First-principles data

Formula, Symmetry, Case, Functional, Remark, Result, measured
CuAu9In2, P4/mmm, -, DFT (r2SCAN), -, bulk modulus 135 GPa, -
K3Np(PO4)2, P21/m, -, hybrid DFT (HSE06), -, calculated least direct gap 3.95 eV, -
La2MgSn9, P4/mmm, -, DFT (r2SCAN), -, quadrupole coupling size (Mg) 0.514 MHz; highest NQR line (Mg) 0.154 MHz, -
CaSb2O6, P42/mnm, -, r2SCAN+rVV10, -, formation energy -2.03 eV/atom, -
LiPuVF6, P-31c, -, r2SCAN+U, -, calculated band gap 1.28 eV, -
HfO2, Pca21, (210) surface, DFT (r2SCAN), about 0.8 eV more on a face of like energy, surface semilocal electron affinity 2.06 eV; surface semilocal ionisation energy 7.00 eV, HfO2 (phase not stated): surface electron affinity 2.7 eV
beta-CdP2, P43212, "germanium incorporated on the phosphorus sublattice (Ge_P), 8b position, fractional coordinates 0.19, 0.71, 0.43, optimal growth conditions for forming the defect", r2SCAN with HSE06 band edges, -, formation energy with Fermi level in mid gap 0.76 eV, -
CmP3O9, C2221, -, DFT (r2SCAN), -, "electrons per atom (filled shells, O 2p) 5.0; band centre from the valence band top (filled shells, O 2p) -3.46 eV", -
CoPd8, I4/mmm, -, DFT (r2SCAN), -, elastic constant (C11) 288 GPa; elastic constant (C12) 104 GPa; elastic constant (C13) 156 GPa; elastic constant (C33) 231 GPa; elastic constant (C44) 93.9 GPa; elastic constant (C66) 37.3 GPa, -
Nowotny–Juza LiZnP, -, -, DFT (r2SCAN), signs depend on the cell's orientation, second-harmonic coefficient (d14) -49.1 pm/V, -
CaB4O7, Pmn21, "interstitial O, in the growth that favours it most", r2SCAN with HSE06 band edges, further charges may be stable, formation energy with Fermi level at valence band top (charge +1) 2.76 eV; formation energy with Fermi level at valence band top (charge 0) 4.37 eV; formation energy with Fermi level at valence band top (charge -1) 8.53 eV; formation energy with Fermi level at valence band top (charge -2) 13.00 eV, -
Ga2Te5(121) [I4/m] grown on CdSnAs2(100) [I-42d], -, -, r2SCAN+rVV10 with HSE06 band edges, -, valence offset (film less substrate) -0.42 eV; conduction offset (film less substrate) 0.88 eV, -
Co5Ni5Pt2, C2/m, -, DFT (r2SCAN), -, resistivity times mean free path along worst axis 11.0 ×10⁻¹⁶ Ω m²; spin polarisation of current 62 %, -
MnGaSn, I4mm, +1% biaxial strain parallel to (001), PBEsol+DMFT, -, largest lasting moment of a d shell in the paramagnet 3.153 μB; largest instantaneous moment of a d shell 3.385 μB, -
Li3Ni4O8, C2/m, -, hybrid DFT (HSE06), -, calculated least direct gap 2.26 eV, -
K8CaPo6, I-42m, -, r2SCAN+rVV10, -, states at the Fermi level 0.35 per eV per atom, -
YSc4Rh5, P4/mmm, -, DFT (r2SCAN), -, permittivity at 633 nm (ε1) -5.0; permittivity at 633 nm (ε2) 12, -
HgZn4S3Te2, Cm, "(010) face, film thickness 4.1 Å", DFT-PBEsol, -, surface electron affinity 3.38 eV, -
Sr6Sb3P, P21/c, -, r2SCAN+rVV10, -, field gradient Vzz (P) 1.89 ×10²¹ V/m²; field gradient's asymmetry (P) 0.83, -
L11 CoPt, R-3m, -, DFT (r2SCAN), -, density 15.75 g/cm³; cohesive energy 5.25 eV/atom; states at Fermi level 0.872 per eV per atom, CoPt (P4/mmm): density 15.5 g/cm³
OsP2(010) [Pnnm] grown on TiO2(110) [P42/mnm], -, -, r2SCAN+rVV10 with HSE06 band edges, -, valence offset (film less substrate) 1.85 eV; conduction offset (film less substrate) -0.144 eV, -
Ni7Rh, Fm-3m, -, DFT (r2SCAN), -, wavelength (dip in reflectance) 620 nm; reflectance (dip in reflectance) 69 %, -
TlNdS2, R-3m, "thallium vacancy defect (Vac_Tl), growth conditions giving the lowest defect formation energy", r2SCAN+rVV10 with HSE06 band edges, -, formation energy with Fermi level at valence band top (charge 0) 1.13 eV; formation energy with Fermi level at valence band top (charge -1) 1.14 eV, -
orthorhombic CaTa2O6, -, "(010) face, outermost layer a half-occupied layer of CaO2, subsurface O, from the bulk band edges", DFT (r2SCAN), -, surface ionization energy 7.16 eV, -
VMnIrCo, Pmmm, -, DFT-PBEsol, -, density 12.45 g/cm³; mean distance to the nearest neighbour 2.559 Å; lattice constant a 3.614 Å; lattice constant b 3.623 Å; lattice constant c 3.636 Å; mean distance from the Co site to its 12 nearest neighbours 2.563 Å, -
largely disordered Pb3Ir on amorphous Al2O3 with 4.5 O/nm² between them, -, -, r2SCAN with HSE06 band edges, a learned potential made the glass; doubtful, hole barrier 3.591 eV, -
PtSbTe, P213, compare: mixture, DFT (LDA), -, volume in LDA 22.90 Å³ per atom; formation energy in LDA -0.421 eV per atom, -
CsKBiO3, C2/c, -, DFT (r2SCAN), -, states at the Fermi level per eV per atom of its element (Bi 6s) 0.26; states at the Fermi level per eV per atom of its element (Bi 6p) 0.007; states at the Fermi level per eV per atom of its element (O 2p) 0.25, -
CuTaO3, C2/m, -, DFT-PBEsol, -, formation energy -2.10 eV/atom, -
Ca2NpMoO6, P21/c, -, r2SCAN+U shifted to the HSE06 gap, -, calculated onset above band gap 0.12 eV; onset of direct absorption at 10 per μm 2.05 eV; direct absorption at 589 nm 18 per μm; efficiency of an ideal solar cell 0.5 μm thick by direct absorption 25.2 %, -
BaLa5In6, P2/m, -, DFT (r2SCAN), -, elastic constant (C44) 34.9 GPa; elastic constant (C55) 10.0 GPa; elastic constant (C66) 35.3 GPa; elastic constant (C15) 0.9 GPa; elastic constant (C25) 1.5 GPa; elastic constant (C35) -10.3 GPa, -
Zn2Sc2O5, R3m, calculated at 300 K, DFT (r2SCAN), -, lattice thermal conductivity within one 100 nm grain (a) 8.9 W/(m K); lattice thermal conductivity within one 100 nm grain (b) 8.9 W/(m K); lattice thermal conductivity within one 100 nm grain (c) 3.7 W/(m K), -